{"formula": "quadruple perovskite NdCu3Fe4O12", "xc": "r2SCAN+U", "remark": "4f moments left out", "d ln μ/d ln V of the magnetic moment μ": 0.13, "K [GPa]": 209}
{"formula": "Ba8Sr2PtV6O24", "sg": "P-3", "case": "temperature: 300", "xc": "Boltzmann equation in PET-MAD, on a structure that the potential relaxed and DFT didn't", "avg. phonon linewidth/frequency (300 K, BTE, ML potential) [%]": 12.37}
{"formula": "MgCuAs", "sg": "Pnma", "xc": "r²SCAN", "11 component of the elastic stiffness tensor in Voigt notation [GPa]": 165, "12 component of the elastic stiffness tensor in Voigt notation [GPa]": 34.7, "13 component of the elastic stiffness tensor in Voigt notation [GPa]": 54.9, "22 component of the elastic stiffness tensor in Voigt notation [GPa]": 159, "23 component of the elastic stiffness tensor in Voigt notation [GPa]": 62.7, "33 component of the elastic stiffness tensor in Voigt notation [GPa]": 154}
{"formula": "Ti6Ga2C", "sg": "Fm-3m", "xc": "r²SCAN", "Ti 3d electron count per atom (filled states)": 2.9, "occupied Ti 3d band center relative to the Fermi level [eV]": -1.74, "Ga 4s electron count per atom (filled states)": 1.2, "occupied Ga 4s band center relative to the Fermi level [eV]": -7.01, "Ga 4p electron count per atom (filled states)": 2.8, "occupied Ga 4p band center relative to the Fermi level [eV]": -2.50}